rhombohedral Fe2CoPd3Ni2 (space group R3m, No. 160); EAM (force field); unit cell volume (hexagonal axes, 24 atoms) 307.1 Å³
trigonal CoCu2 (space group P-3m1, No. 164); MACE-MPA-0 (machine-learned potential); unit cell volume (Z = 1) 34.68 Å³; volume per atom 11.56 Å³
Co2FeGa (space group Fm-3m); DFT (PBEsol); unit cell volume (Z = 4) 179.0 Å³
hexagonal ScAgSn (space group P-62m, No. 189); DFT (PBEsol); unit cell volume 185.9 Å³; number of formula units Z 3
rhombohedral Gd2H4S (space group R-3m, No. 166); r²SCAN+rVV10; unit cell volume (hexagonal axes, Z = 3) 256.4 Å³
α-tungstia (space group P4/nmm, No. 129); DFT (PBEsol); unit cell volume 111.5 Å³; number of formula units Z 2; volume per atom 13.94 Å³
OsGaTl (space group I4mm); r²SCAN+rVV10; unit cell volume 105.2 Å³; number of formula units Z 2
orthorhombic bismuth vanadium tetraoxide (BiVO4) (space group Cmc21, No. 36); DFT (r2SCAN); unit cell volume 302.9 Å³; number of formula units Z 4
rutile-type iron difluoride; DFT (PBE); unit cell volume 74.77 Å³; number of atoms in the cell 6
tetragonal TaNbPt8 (space group P4/m, No. 83); PET-OMAD-S (machine-learned potential); unit cell volume 153.3 Å³; number of formula units Z 1; volume per atom 15.33 Å³
Ba3SrNb2O9 (space group P-3m1); DFT (LDA); unit cell volume 224.2 Å³; number of atoms in the cell 15; volume per atom 14.95 Å³
monoclinic Na3TbHfO5 (space group C2/m, No. 12); DFT (r2SCAN); unit cell volume (40 atoms) 513.6 Å³
monoclinic antimonic sulfide (Sb2S5) (space group C2/c, No. 15); r²SCAN0; unit cell volume (28 atoms) 697.7 Å³
monoclinic V2SeS3H2 (space group Pm, No. 6); vdW-DF2; unit cell volume (Z = 1) 122.4 Å³
trigonal PbHgSTe (space group P3m1, No. 156); PET-MAD-S 1.6 (machine-learned potential); unit cell volume 140.4 Å³; number of atoms in the cell 4
trigonal Mg4Pd2Ag3 (space group P-3m1, No. 164); MACE-MPA-0 (machine-learned potential); unit cell volume 157.2 Å³; number of atoms in the cell 9
triclinic LiCaAlN2 (space group P-1, No. 2); DFT (r2SCAN); unit cell volume 340.8 Å³; number of formula units Z 6
orthorhombic ScNbPt2 (space group Amm2, No. 38); MACE-MPA-0 (machine-learned potential); unit cell volume (8 atoms) 140.7 Å³; volume per atom 17.58 Å³
monoclinic palladium(II) selenate (PdSeO4) (space group C2/c, No. 15); r²SCAN+U; unit cell volume (24 atoms) 368.6 Å³
Li2CdGe (space group P-3m1); DFT (r2SCAN); unit cell volume (8 atoms) 147.5 Å³
monoclinic La2BiO5 (space group C2, No. 5); DFT (r2SCAN); unit cell volume 541.4 Å³; number of formula units Z 4
tetragonal VRu2Zn (space group P4/mmm, No. 123); hybrid DFT (HSE06); unit cell volume (4 atoms) 52.88 Å³
TiBiMn2O6 (space group R3); DFT (PBE); unit cell volume (hexagonal axes) 360.8 Å³; number of formula units Z 3
rhombohedral Sr3Pb4Te7 (space group R3, No. 146); r²SCAN+rVV10; unit cell volume (hexagonal axes, 42 atoms) 1494 Å³